formula  space group  theory  calculated smallest direct gap [eV]
Cs3 O2 S2 Ta1  Imm2, #44  DSH  5.615